r²SCAN+U run on Cs4FeCr2F12 in C2/m finished: cell volume (Z = 2) = 631.6 Å³, volume per atom = 16.62 Å³
MACE-MPA-0 (machine-learned potential) run on Ba2Sr2Au2O in I4/mmm finished: volume of the conventional unit cell (14 atoms) = 463.1 Å³, volume per atom = 33.08 Å³
DFT (r2SCAN) run on Ni3Pd in I4/mmm finished: volume of the unit cell = 93.92 Å³, number of formula units Z = 2
SCC-DFTB (tight binding) run on Ag in Im-3m finished: volume of the conventional unit cell (2 atoms) = 38.55 Å³
DFT (r2SCAN) run on Pt2NiAl3 in R3m finished: unit cell volume (hexagonal axes) = 296.1 Å³, number of atoms in the cell = 18
PET-OMat-S (machine-learned potential) run on Zr3CN2 in P-3m1 finished: conventional cell volume = 74.81 Å³, number of atoms in the cell = 6, volume per atom = 12.47 Å³
PET-MAD-S 1.6 (machine-learned potential) run on LaAlF6 in Fm-3m finished: volume of the conventional unit cell (32 atoms) = 571.6 Å³
DFT (PBEsol) run on Ge4SnSSe4 in R3m finished: conventional cell volume (hexagonal axes) = 667.7 Å³, number of atoms in the cell = 30, volume per atom = 22.26 Å³
AM05 run on TaSn2 in I4/mcm finished: volume of the unit cell (12 atoms) = 260.8 Å³
DFT (r2SCAN) run on Mg2HgSe3 in Cc finished: unit-cell volume = 652.8 Å³, number of formula units Z = 4
DFT (PBE) run on Ca2RuH6 in Fm-3m finished: unit cell volume (36 atoms) = 376.0 Å³
MACE-MPA-0 (machine-learned potential) run on Ni8AuInSn2 in P3m1 finished: unit cell volume = 165.1 Å³, number of formula units Z = 1
HSE12s run on YCuZnAl2 in I4mm finished: conventional cell volume = 180.3 Å³, number of atoms in the cell = 10
CHGNet 0.3.0+D3(BJ) (machine-learned potential) run on Cd2SnO4 in Pbam finished: volume of the unit cell = 181.5 Å³, number of atoms in the cell = 14, volume per atom = 12.96 Å³
DFT (PBEsol) run on SrNbO3 in P4/mbm finished: unit-cell volume (Z = 2) = 128.9 Å³
DFT (r2SCAN) run on Zr2IrSn in P-1 finished: unit-cell volume (Z = 4) = 336.6 Å³